Calculated properties

## Ba2YPdO6 (Fm-3m)
DFT (r2SCAN) results
highest NQR line (O): 1.86 MHz